Cmcm ZrSi2(021) on R3m CsGeI3(11-20) by r²SCAN+rVV10 → minimum atom–atom distance between film and substrate 2.46 Å, interface dipole potential step ΔV 0.0486 eV
cubic SrTiO3 (100)/cubic Si (100) stack, coincidence cell 4 by r²SCAN+rVV10 → minimum atom–atom distance between film and substrate 1.70 Å, interface dipole potential step ΔV -1.10 eV
rhombohedral HgIn (11-20)/hexagonal SrCuAs (10-10) stack by r²SCAN+rVV10 → minimum atom–atom distance between film and substrate 2.66 Å, interface dipole potential step ΔV 0.49 eV
P-43m Cu3TaSe4(110) on Fd-3m La2Zr2O7(110) by r²SCAN+rVV10 → minimum atom–atom distance between film and substrate 1.89 Å
rhombohedral CuRhO2 (10-14)/tetragonal SnO2 (110) stack by r²SCAN+rVV10 → minimum atom–atom distance between film and substrate 1.85 Å
trigonal IrGe4 (10-10)/B1 MgO (100) stack by r²SCAN+rVV10 → minimum atom–atom distance between film and substrate 2.44 Å, interface dipole potential step ΔV 1.39 eV
orthorhombic CoB (001)/orthorhombic RuAs2 (010) stack by r²SCAN+rVV10 → minimum atom–atom distance between film and substrate 2.12 Å, interface dipole potential step ΔV 0.07 eV
sillenite-type Bi12GeO20 (100)/trigonal SiO2 (10-11) stack, coincidence cell 2 by r²SCAN+rVV10 → minimum atom–atom distance between film and substrate 1.59 Å
antifluorite Rh2P (100)/orthorhombic Sb2Se3 (100) stack by r²SCAN+rVV10 → minimum atom–atom distance between film and substrate 2.39 Å, interface dipole potential step ΔV -0.00811 eV
cubic TbHg (111)/rhombohedral Bi2Te3 (0001) stack by r²SCAN+rVV10 → minimum atom–atom distance between film and substrate 3.02 Å
P-43m Cu3NbS4(110) on F-43m AlP(110) by r²SCAN+rVV10 → minimum atom–atom distance between film and substrate 2.20 Å
hexagonal Zr3Al3C5 (0001)/cubic C (111) stack by r²SCAN+rVV10 → minimum atom–atom distance between film and substrate 2.02 Å